Calculations on TiP [I41md] with PBEsol+DMFT yield an electronic specific-heat coefficient γ of 6.576 mJ/(mol K²).
Calculations on tetragonal Ca₂As₂Te [I4/mmm, tetragonal] with r2SCAN+rVV10 yield an E_above_hull of 110 meV/atom, a cohesive energy per atom of 3.81 eV per atom, a DOS at the Fermi level of 0.27 per eV per atom, a γ_band of 3.20 mJ/(mol K²), a volumetric mass density of 4.69 g/cm3 and a formation enthalpy with spin-orbit coupling of -1.191 eV per atom.
Calculations on orthorhombic CaB₂S₄ [Cccm, orthorhombic] with r²SCAN yield a heat capacity at constant volume (50 K) of 20.3 J/(mol K), a heat capacity at constant volume (100 K) of 58.8 J/(mol K), a heat capacity at constant volume (200 K) of 107.1 J/(mol K), a heat capacity at constant volume (298 K) of 133.7 J/(mol K), a heat capacity at constant volume (600 K) of 161.7 J/(mol K) and a heat capacity at constant volume (1000 K) of 169.4 J/(mol K).
With r²SCAN, we obtain for tetragonal intermetallic TaNb₂Mn₃ [P4/mmm, tetragonal] a cohesive energy per atom of 5.11 eV per atom, a DOS at the Fermi level of 0.27 per eV per atom, a γ_band of 3.84 mJ/(mol K²), a volumetric mass density of 10.38 g/cm3 and a formation enthalpy with spin-orbit coupling of -0.035 eV per atom.
With PBEsol+DMFT, we obtain for tetragonal intermetallic BaMg₂LaFe [P4/mmm, tetragonal] ((001) plane strained biaxially by -1%) an electronic specific-heat coefficient γ of 13.115 mJ/(mol K²).
Calculations on rhombohedral VWS₃Se [R3m, rhombohedral] (fixed NbWS₃Se cell) with PBEsol+DMFT yield an electronic specific-heat coefficient γ of 14.790 mJ/(mol K²).
Calculations on CaMg3 [P63/mmc] with r²SCAN yield an entropy at 298.15 K of 137.12 J/(mol K).
With r2SCAN, harmonic, we obtain for tetragonal titanium platinum silicide (TiPt₅Si) [P4/mmm, tetragonal] a ratio of upper to lower edge energy of the lowest-energy phonon gap with the r2SCAN meta-GGA (taken as 1 if gapless) of 1.27, a DFT-r2SCAN zero point energy of 31.0 meV/atom and a r2SCAN phonon entropy S_ph(298 K) of 239.4 J/(mol K).
Calculations on monoclinic intermetallic La₂Mg₃Ni₂Ga [Cm, monoclinic] with r²SCAN yield an E_above_hull of 10 meV/atom, a cohesive energy per atom of 3.47 eV per atom, a DOS at the Fermi level of 0.41 per eV per atom, a γ_band of 7.76 mJ/(mol K²) and a volumetric mass density of 5.28 g/cm3.
With PBEsol+DMFT, we obtain for Fe6AlGaSi4 [P6/mmm] an electronic specific-heat coefficient γ of 178.1 mJ/(mol K²).
Calculations on B1 scandium phosphide (ScP) with LDA yield a mean coefficient of linear thermal expansion at T = 300 K of 8.858 ppm/°C, a thermodynamic Grüneisen parameter γ_th at 300 K of 1.424, a Cp (300 K) of 44.10 J/(mol K) and an entropy at 298.15 K of 44.64 J/(mol K).
Calculations on cubic barium gallium tantalum oxide (Ba₂GaTaO₆) [Fm3̄m, cubic] with r²SCAN yield a heat capacity at constant volume (50 K) of 35 J/(mol K), a heat capacity at constant volume (100 K) of 94 J/(mol K), a heat capacity at constant volume (200 K) of 168 J/(mol K), a heat capacity at constant volume (298 K) of 203 J/(mol K), a heat capacity at constant volume (600 K) of 235 J/(mol K) and a heat capacity at constant volume (1000 K) of 244 J/(mol K).
Calculations on tetragonal calcium ruthenium silicide (CaRuSi) [P4/nmm, tetragonal] with r²SCAN yield an E_above_hull of 0.0 meV/atom, a cohesive energy per atom of 5.07 eV per atom, a DOS at the Fermi level of 0.32 per eV per atom, a γ_band of 2.28 mJ/(mol K²) and a volumetric mass density of 4.68 g/cm3.
With r2SCAN+rVV10, we obtain for tetragonal intermetallic SrAgBi₂ [I4/mmm, tetragonal] an E_above_hull of 58 meV/atom, a cohesive energy per atom of 3.04 eV per atom, a DOS at the Fermi level of 0.56 per eV per atom, a γ_band of 5.28 mJ/(mol K²), a volumetric mass density of 8.81 g/cm3 and a formation enthalpy with spin-orbit coupling of -0.507 eV per atom.
Calculations on tetragonal intermetallic Ta₂Rh₂In [I4/mmm, tetragonal] with PBEsol+DMFT yield an electronic specific-heat coefficient γ of 9.840 mJ/(mol K²).
Calculations on tetragonal intermetallic MoPd₆Cu [P4/mmm, tetragonal] with r²SCAN yield an E_above_hull of 2 meV/atom, a cohesive energy per atom of 4.36 eV per atom, a DOS at the Fermi level of 0.54 per eV per atom, a γ_band of 10.08 mJ/(mol K²) and a volumetric mass density of 11.42 g/cm3.
With r²SCAN, we obtain for Sc2Al [P63/mmc] an E_above_hull of 0.0 meV/atom, a cohesive energy per atom of 4.26 eV per atom, a DOS at the Fermi level of 0.91 per eV per atom, a γ_band of 6.45 mJ/(mol K²) and a volumetric mass density of 3.04 g/cm3.
With r²SCAN, we obtain for orthorhombic intermetallic Yb₂Cu₂Al [Immm, orthorhombic] an E_above_hull of 0.0 meV/atom, a cohesive energy per atom of 3.43 eV per atom, a DOS at the Fermi level of 0.85 per eV per atom, a γ_band of 10.00 mJ/(mol K²), a volumetric mass density of 8.45 g/cm3 and a formation enthalpy with spin-orbit coupling of -0.367 eV per atom.
With r²SCAN, we obtain for amorphous Fe68Si16Zr16 (remark: a learned potential made the glass) a phonon contribution to the entropy at 300 K of 3.57 k_B per atom and a zero-point energy of 37.8 meV/atom.
Calculations on tetragonal scandium zirconium indium nitride (Sc₂ZrInN) [P4/mmm, tetragonal] with r²SCAN yield an E_above_hull of 32 meV/atom, a cohesive energy per atom of 5.36 eV per atom, a DOS at the Fermi level of 0.49 per eV per atom, a γ_band of 5.80 mJ/(mol K²) and a volumetric mass density of 5.77 g/cm3.
Calculations on Si₀.₈₄Ba₀.₀₆Al₀.₀₅B₀.₀₅O₀.₉₂₅N₀.₆₄₃ glass with r2SCAN+rVV10 (remark: a learned potential made the glass) yield a phonon contribution to the entropy at 300 K of 1.56 k_B per atom and a zero-point energy of 105 meV/atom.
Calculations on tetragonal intermetallic HfV₂Mn₃ [P4/mmm, tetragonal] with PBEsol+DMFT yield an electronic specific-heat coefficient γ of 26.358 mJ/(mol K²).
With PBEsol+DMFT, we obtain for B19 TiAu martensite (under 7.5 GPa pressure) an electronic specific-heat coefficient γ of 11.564 mJ/(mol K²).
Calculations on D019 Ti₃Ga [P6₃/mmc, hexagonal] with r²SCAN yield an E_above_hull of 0.0 meV/atom, a cohesive energy per atom of 4.57 eV per atom, a DOS at the Fermi level of 0.60 per eV per atom, a γ_band of 5.68 mJ/(mol K²) and a volumetric mass density of 5.48 g/cm3.
Calculations on tetragonal lanthanum yttrium indium carbide (LaY₂InC) [P4/mmm, tetragonal] with r²SCAN yield an E_above_hull of 46 meV/atom, a cohesive energy per atom of 5.01 eV per atom, a DOS at the Fermi level of 0.21 per eV per atom, a γ_band of 2.45 mJ/(mol K²) and a volumetric mass density of 5.73 g/cm3.
Calculations on WMo2 [Fmmm] with PBEsol+DMFT yield an electronic specific-heat coefficient γ of 4.371 mJ/(mol K²).
With PBEsol+DMFT, we obtain for hexagonal Zr₃Ti₃CoSeS [P6̄, hexagonal] an electronic specific-heat coefficient γ of 16.101 mJ/(mol K²).
Calculations on tetragonal thallium chromium chloride (Tl₂CrCl₄) [I4/mmm, tetragonal] with r2SCAN+U+rVV10 yield an E_above_hull of 23 meV/atom, a DOS at the Fermi level of 0.10 per eV per atom, a γ_band of 1.68 mJ/(mol K²), a volumetric mass density of 5.25 g/cm3 and a formation enthalpy with spin-orbit coupling of -1.185 eV per atom.
Calculations on tetragonal intermetallic Pt₂NiSn [P4/mmm, tetragonal] with r²SCAN yield an E_above_hull of 20 meV/atom, a cohesive energy per atom of 5.17 eV per atom, a DOS at the Fermi level of 0.25 per eV per atom, a γ_band of 2.36 mJ/(mol K²), a volumetric mass density of 15.52 g/cm3 and a formation enthalpy with spin-orbit coupling of -0.322 eV per atom.
Calculations on Ni [Fm-3m] (-1.5% uniaxial strain along [111]) with PBEsol+DMFT yield an electronic specific-heat coefficient γ of 21.76 mJ/(mol K²). Experimentally, unstrained Ni (Fm-3m) has a Sommerfeld coefficient of 7.02 mJ/(mol K²) (low temperature, low-temperature heat capacity).
Calculations on cubic palladium diselenide (PdSe2) [Pa3̄, cubic] (under 6 GPa pressure) with PBEsol+DMFT yield an electronic specific-heat coefficient γ of 5.268 mJ/(mol K²).
With r²SCAN, we obtain for VCoRhGe [I-4m2] an E_above_hull of 89 meV/atom, a cohesive energy per atom of 5.00 eV per atom, a DOS at the Fermi level of 0.34 per eV per atom, a γ_band of 3.24 mJ/(mol K²) and a volumetric mass density of 9.36 g/cm3.